First-principles data

Compound & Space group & Method & Remark & net spin moment [μB/atom] \\
\hline
MgSiCl & P$\bar{3}$m1 & r2SCAN+rVV10 & - & 0.00 \\
EuB$_8$O$_7$N$_4$ & P1 & DFT-r2SCAN & the magnetic order is undecided & 0.35 \\
BTeOF$_7$ & P$\bar{1}$ & r2SCAN+D4 & - & 0.00 \\
Rb$_2$Gd$_2$Ti$_3$O$_{10}$ & I4/mmm & DFT-PBE & - & 0.00 \\
CsCr$_2$F$_7$ & Cmcm & r2SCAN+rVV10 & - & 0.00 \\
Ba2BiSbAs & Imm2 & r2SCAN+rVV10 & - & 0.00 \\
YGa2 & P6/mmm & DFT-PBE & - & 0.00 \\
InSnF3 & P4mm & r2SCANh & - & 0.00 \\
Co$_3$MnO$_6$ & R3 & r2SCAN+U & - & 0.00 \\
BaAu$_7$As & P4/nmm & DFT-r2SCAN & - & 0.00 \\
Sr$_2$FeN$_2$ & I4/mmm & DFT-r2SCAN & - & 0.80 \\
Ba$_7$Hf$_6$TiO$_{21}$ & R$\bar{3}$ & DFT-r2SCAN & - & 0.00 \\